Calculated properties

HfZrW2Ag2 (#74)
functional: r2SCAN+SOC
remark: doubtful: it includes the strain energy of another functional's geometry
formation energy referenced to the P4/nmm phases of HfWAg and ZrWAg: 4.497 meV/atom